B2 CuSc
functional: r2SCAN meta-GGA
spin polarisation of the current, negative for the minority spin: 0.00 %
lowest plasma frequency of any direction: 5.60 eV
highest plasma frequency of any direction: 5.60 eV
resistivity times mean free path: 9.3 10⁻¹⁶ Ω m²
resistivity times mean free path, along the best axis: 9.3 10⁻¹⁶ Ω m²
resistivity times mean free path, along the worst axis: 9.3 10⁻¹⁶ Ω m²